crystal	symmetry	method	result	measured
CeEuAgTe3	Cmcm, no. 63	r²SCAN+rVV10 shifted to the HSE06 gap	refractive index n_a at 589 nm 2.79; index of refraction along b at a wavelength of 589 nm 2.75; n (E ∥ c, λ = 589 nm) 2.78	-
beta-PdCl2	-	r²SCAN+rVV10 shifted to the HSE06 gap	ordinary-ray index of refraction at a wavelength of 589 nm 2.75; n (E ∥ c, λ = 589 nm) 2.69	PdCl2 (monoclinic, P21/c): refractive index 1.75 (at 589 nm, least principal value)
ZnBeTe2	Pmn21, no. 31	r²SCAN+rVV10 shifted to the HSE06 gap	refractive index n_a at 589 nm 2.83; index of refraction along b at a wavelength of 589 nm 2.87; n (E ∥ c, λ = 589 nm) 2.85	-
MgFeVMo3O14	P21, no. 4	r²SCAN+U shifted to the HSE06 gap	index of refraction at 46° to the a-axis for a wavelength of 589 nm 2.02; index of refraction along b at a wavelength of 589 nm 2.09; index of refraction at 589 nm for light polarized 24° from the c-axis 2.11	-
BaAgInTe3	P21/m	r²SCAN+rVV10 shifted to the HSE06 gap	index of refraction at 29° to the a-axis for a wavelength of 589 nm 3.19; index of refraction along b at a wavelength of 589 nm 3.25; index of refraction at 589 nm for light polarized 21° from the c-axis 3.30	-
Rb2Pt3S4	Fmmm, no. 69	r²SCAN+rVV10 shifted to the HSE06 gap	refractive index n_a at 589 nm 2.73; index of refraction along b at a wavelength of 589 nm 2.75; n (E ∥ c, λ = 589 nm) 2.67	-
C18H32Cl2N12O4Zn	P-1	r²SCAN+rVV10 shifted to the HSE06 gap	refractive index at 589 nm in a direction 28° from the b axis 1.67; index of refraction at 589 nm for light polarized 27° from the c-axis 1.68; index of refraction at 48° to the a-axis for a wavelength of 589 nm 1.71	-
Co5RhO8	R-3m, no. 166	r²SCAN+U shifted to the HSE06 gap	ordinary-ray index of refraction at a wavelength of 589 nm 2.51; n (E ∥ c, λ = 589 nm) 2.58	-
Co3FeO8	Cc	r²SCAN+U shifted to the HSE06 gap	index of refraction at 589 nm for light polarized 13° from the c-axis 2.72; index of refraction along b at a wavelength of 589 nm 3.30; index of refraction at 11° to the a-axis for a wavelength of 589 nm 3.35	-
SrAcCuO4	Cmcm, no. 63	r²SCAN shifted to the HSE06 gap	refractive index n_a at 589 nm 4.06; index of refraction along b at a wavelength of 589 nm 2.91; n (E ∥ c, λ = 589 nm) 4.50	-
ErAl3C3	P63/mmc, no. 194	r²SCAN shifted to the HSE06 gap	ordinary-ray index of refraction at a wavelength of 589 nm 3.50; n (E ∥ c, λ = 589 nm) 3.88	-
anatase (TiO2)	-	r²SCAN shifted to the HSE06 gap	ordinary-ray index of refraction at a wavelength of 589 nm 2.41; n (E ∥ c, λ = 589 nm) 2.36	refractive index 2.55 (anatase, in the basal plane, 300 K, visible light), refractive index 2.493 (anatase, at 589 nm, along c)
K3Th2NpN6	C2/m, no. 12	r²SCAN shifted to the HSE06 gap + SOC	refractive index along c* at a wavelength of 589 nm 2.23; refractive index n_a at 589 nm 2.92; index of refraction along b at a wavelength of 589 nm 2.93	-
Ag3(AsF6)Cl2	C2/m, no. 12	r²SCAN shifted to the HSE06 gap	index of refraction at 41° to the a-axis for a wavelength of 589 nm 1.69; index of refraction along b at a wavelength of 589 nm 1.73; index of refraction at 589 nm for light polarized 46° from the c-axis 1.77	-
Co2P2O7·2H2O	P21/c, no. 14	r²SCAN+U shifted to the HSE06 gap	index of refraction at 48° to the a-axis for a wavelength of 589 nm 1.66; index of refraction along b at a wavelength of 589 nm 1.67; index of refraction at 589 nm for light polarized 11° from the c-axis 1.67	-
Ca3MnO4	Pmmm	r²SCAN+U shifted to the HSE06 gap	refractive index n_a at 589 nm 1.91; index of refraction along b at a wavelength of 589 nm 1.92; n (E ∥ c, λ = 589 nm) 1.91	-
Sr5Cr3O12F	P21, no. 4	r²SCAN+U shifted to the HSE06 gap	index of refraction along b at a wavelength of 589 nm 1.96; index of refraction at 589 nm almost perpendicular to the ab-plane 1.97; index of refraction at 7° to the a-axis for a wavelength of 589 nm 1.98	-
Hf2N2Te	Immm	r²SCAN shifted to the HSE06 gap	refractive index n_a at 589 nm 3.56; index of refraction along b at a wavelength of 589 nm 2.73; n (E ∥ c, λ = 589 nm) 3.01	-
LiMnHfS4	Imma, no. 74	r²SCAN shifted to the HSE06 gap	refractive index n_a at 589 nm 2.57; index of refraction along b at a wavelength of 589 nm 2.54; n (E ∥ c, λ = 589 nm) 1.99	-
CaSO3	P21/c, no. 14	r²SCAN shifted to the HSE06 gap	index of refraction at 7° to the a-axis for a wavelength of 589 nm 1.70; index of refraction along b at a wavelength of 589 nm 1.78; index of refraction at 589 nm almost perpendicular to the ab-plane 1.81	-
CsH2F3	P212121, no. 19	r²SCAN shifted to the HSE06 gap	refractive index n_a at 589 nm 1.40; index of refraction along b at a wavelength of 589 nm 1.41; n (E ∥ c, λ = 589 nm) 1.40	-
SnIrS	P21/c	r²SCAN shifted to the HSE06 gap	index of refraction along b at a wavelength of 589 nm 4.33; index of refraction at 10° to the a-axis for a wavelength of 589 nm 4.49; index of refraction at 589 nm almost perpendicular to the ab-plane 4.65	-
Sc3AlO6	R-3	r²SCAN shifted to the HSE06 gap	ordinary-ray index of refraction at a wavelength of 589 nm 1.96; n (E ∥ c, λ = 589 nm) 1.95	-
NaTl2V3F12	R-3m, no. 166	r²SCAN+U shifted to the HSE06 gap	ordinary-ray index of refraction at a wavelength of 589 nm 1.60; n (E ∥ c, λ = 589 nm) 1.64	-